Calculated properties

crystal; space group; theory; heat capacity Cv at 50 K [J/(mol K)]; heat capacity Cv at 100 K [J/(mol K)]; heat capacity Cv at 200 K [J/(mol K)]; heat capacity Cv at 298 K [J/(mol K)]; heat capacity Cv at 600 K [J/(mol K)]; heat capacity Cv at 1000 K [J/(mol K)]
BaO2Sn; P2_1/c; r2SCAN meta-GGA; 31.2; 55.2; 78.4; 88.0; 96.4; 98.4
Bi2O13P4; C2/c; r2SCAN meta-GGA; 66; 142; 245; 308; 407; 446
ErGa4Ti2; I4/mmm; r2SCAN meta-GGA; 52.5; 112.7; 154.0; 164.5; 172.2; 173.6
Ir2O6Sr; P-31m; r2SCAN meta-GGA; 32.4; 72.9; 134.1; 170.1; 207.9; 217.8